First-principles data

hybrid DFT (HSE06) run on BaLa2Ru [R3m] finished: V/N = 39.5 A^3/atom
r2SCAN+D3(BJ) run on HfBiTe, atomically thin sheet, two layers, parallel, Te over Hf (remark: doubtful) finished: WF = 4.67 eV
DFT (r2SCAN) run on BiReO4 [Cmcm] finished: Bi 6s orbital occupancy per atom = 1.8, bismuth 6s band centre (filled states only, Fermi level at zero) = -10.64 eV, Bi 6p orbital occupancy per atom = 1.3, bismuth 6p band centre (filled states only, Fermi level at zero) = -5.93 eV, Re 5d orbital occupancy per atom = 4.4, rhenium 5d band centre (filled states only, Fermi level at zero) = -5.36 eV
r2SCAN+rVV10 run on CsKHgBr4 [P2_1/m] finished: theoretical direct gap Eg^dir = 2.73 eV, theoretical electronic band gap Eg with SOC included = 2.67 eV
LAK run on NiAs-type NbS, +3% uniaxial strain along [1-100], other dimensions held finished: electronic DOS in a window of about ±0.2 eV centered on the Fermi energy = 0.654 states/eV per atom, average electron speed at the Fermi level = 5.496 10⁵ m/s
GFN1-xTB (tight binding) run on Zr3TaSe8 [P2/m] (remark: doubtful: it relaxed to a cell whose proportions differ from the given one's by over 8%) finished: electronic DOS in a window of about ±0.4 eV centered on the Fermi energy = 0.705 states/eV per atom, E − E(R-3m ordering) = 22.80 meV/atom
r2SCAN+rVV10 run on CuBr (110)/BeTe (110) interface finished: work of separation per unit interface area = 0.79 J/m^2, minimum atom–atom separation across the interface = 2.31 angstrom, interface dipole potential step = -0.17 eV
DFT (r2SCAN) run on Hf8O15F2 [P-1] finished: net spin moment = 0.00 μ_B/atom
G0W0@PBEsol run on L12 MnPt3 [Pm-3m] finished: excited-electron lifetime at 2 eV from one-shot GW on top of PBEsol = 5.1 fs, electron inelastic mean free path at 2 eV (G0W0 on top of PBEsol) = 1.6 nm, electron inelastic mean free path at 5 eV (G0W0 on top of PBEsol) = 1.6 nm, τh at 2 eV (G₀W₀, PBEsol starting point) = 3.2 fs, inelastic mean free path λh for holes at 2 eV from one-shot GW with a PBEsol starting point = 1.2 nm, ratio of majority-spin to minority-spin electron inelastic mean free paths at 2 eV (G0W0 on PBEsol) = 6.2
r2SCAN+rVV10 run on La2AsTe [P4/mmm] finished: mean atoms-in-molecules (AIM) basin volume for La = 23.9 Å³, mean atoms-in-molecules (AIM) basin volume for As = 38.4 Å³, mean atoms-in-molecules (AIM) basin volume for Te = 40.0 Å³
r2SCAN+rVV10 run on Gd6CoCl10 [P-1] finished: B/G ratio = 1.79, longitudinal sound velocity = 2.89 km s⁻¹, transverse sound velocity = 1.63 km s⁻¹, vm = 1.82 km s⁻¹, TD = 179 K, κ_min = 0.38 W m-1 K-1
r2SCAN+rVV10 run on Cs2CuNbSe4 [Fddd], at 300 K finished: a-axis lattice thermal conductivity = 1.6 W m-1 K-1, lattice thermal conductivity along the b axis = 0.61 W m-1 K-1, κL,c = 0.30 W m-1 K-1
DFT (PBEsol) run on Ba3SrCa2F6 [C2/m] finished: bulk modulus B = 40 GPa
DFT (r2SCAN) run on NaPH [P1] finished: formation energy relative to the convex hull = 42 meV/atom, crystal binding energy relative to isolated atoms = 2.58 eV per atom, mass density = 1.57 g/cc
hybrid DFT (HSE06) run on Si2CN4 [Aea2], -1.5% biaxial strain in the (010) plane finished: electron band mass = 1.01 m_e
DFT (r2SCAN) run on Sm2SnS5 [Pbam] finished: mean LO phonon frequency ωLO = 33 meV
r2SCAN+U run on NaCa9Ti9TaSi10O50 [P1] finished: bulk modulus B = 131 GPa
DFT (r2SCAN) run on Ni3AlGe [P-1] finished: Ge 4p orbital occupancy per atom = 3.0, germanium 4p band centre (filled states only, Fermi level at zero) = -4.90 eV
DFT (r2SCAN) run on L21 Rh2HfIn (remark: the magnetic order is undecided) finished: net spin moment = 0.12 μ_B/atom
MS2 run on In2CN2O2 [P6_3/mmc] finished: V/N = 12.5 A^3/atom
DD-RSH-CAM run on ZnBe3Se4 [P-43m], Se vacancy defect (remark: further charges may be stable) finished: (+2/0) charge transition level above the VBM = 1.86 eV, (+2/0) charge transition level below the CBM = 2.14 eV, (0/-1) charge transition level above the VBM = 3.38 eV, (0/-1) charge transition level below the CBM = 0.61 eV, (-1/-2) charge transition level above the VBM = 3.71 eV, (-1/-2) charge transition level below the CBM = 0.29 eV
DFT (r2SCAN) run on CaPtIn3 [I4mm] finished: wavelength of the dip in R(λ) = 440 nm, dip reflectance = 50 %
DFT (r2SCAN) run on Sc4As3S [Cmmm] finished: energy of the highest-frequency phonon mode = 36 meV
r2SCAN+rVV10 run on MoReS3Se [P3m1] finished: V/N = 18.3 A^3/atom